Computed values

Crystal	Space group	Case	Functional	Remark	Result
Sn2SbTe	I4_1/amd	-	r2SCAN+rVV10	-	L* 89; a* coordinate in CIELAB color space 0.00; CIELAB b* -3; C*ab 3
CaLa2GaO	P4/mmm	-	r2SCAN	-	imaginary part of the interband dielectric function at 3 eV 8.0; imaginary part of the interband dielectric function at 5 eV 7.7
TlTi5Se8	C2/m	-	r2SCAN	-	⟨V_Bader⟩(Tl) 29.4 Å^3; ⟨V_Bader⟩(Ti) 10.3 Å^3; ⟨V_Bader⟩(Se) 28.0 Å^3
BaTe2	I4/mcm	electrons	r2SCAN with spin–orbit coupling	The undoped crystal's own electrons and holes change the coefficient by 10 μV/K or more up to 10¹⁸ per cm³ at 600 K and up to 10¹⁹ at 900 K, and the second set's often at heavier doping and lower temperature too. Those values hang on the gap, and on giving electrons and holes the same relaxation time. r2SCAN usually makes a gap too narrow. HSE06 gives these bands a gap of 1.06 eV	thermoelectric power at 300 K and a carrier density of 1e+18 cm⁻³ -571 μV K⁻¹; thermoelectric power at 300 K and a carrier density of 1e+19 cm⁻³ -374 μV K⁻¹; thermoelectric power at 300 K and a carrier density of 1e+20 cm⁻³ -193 μV K⁻¹; thermoelectric power at 300 K and a carrier density of 1e+21 cm⁻³ -80 μV K⁻¹